First-principles data

rhombohedral GaSb3STe5 [R3m, No. 160] | DFT (LDA) | unit cell volume (hexagonal axes, Z = 3): 851.1 Å³ | volume per atom: 28.37 Å³
hexagonal stannous sulfide (SnS) [P6_3/mmc, No. 194] | DFT (r2SCAN) | unit cell volume (Z = 2): 99.59 Å³ | volume per atom: 24.90 Å³
trigonal NiAg3In2 [P-3m1, No. 164] | HISS | volume of the conventional unit cell: 104.5 Å³ | number of formula units Z: 1 | volume per atom: 17.42 Å³
tetragonal Rb3TlCl4 [I4/mmm, No. 139] | PET-OMat-S+D3(BJ) (machine-learned potential) | conventional cell volume: 559.3 Å³ | number of formula units Z: 2 | volume per atom: 34.96 Å³
monoclinic indium orthoniobate (InNbO4) [P2/c, No. 13] | r²SCAN0 | volume of the conventional unit cell: 142.0 Å³ | number of formula units Z: 2 | volume per atom: 11.83 Å³
trigonal BaIrTeO6 [P312, No. 149] | DFT (r2SCAN) | cell volume V: 139.9 Å³ | number of formula units Z: 1 | volume per atom: 15.54 Å³
tetragonal cadmium(II) selenide (CdSe) [P4_2/mnm, No. 136] | DFT (PBEsol) | unit cell volume: 237.0 Å³ | number of formula units Z: 4
cubic trigermanium tetranitride (Ge3N4) [I-43d, No. 220] | PET-MAD-S 1.6 (machine-learned potential) | volume of the unit cell: 314.6 Å³ | number of formula units Z: 4
HgGa4As4Te [R3m] | DFT (PBEsol) | conventional cell volume (hexagonal axes, 30 atoms): 740.9 Å³
CsTaOCl4 [C2] | SevenNet-0 (machine-learned potential) | unit cell volume (Z = 2): 409.4 Å³ | volume per atom: 29.24 Å³
SiPSe [Pnna] | HSE06+D3 | volume of the conventional unit cell (24 atoms): 518.4 Å³
hexagonal K2Cu [P6/mmm, No. 191] | WC | unit cell volume (Z = 1): 101.9 Å³ | volume per atom: 33.96 Å³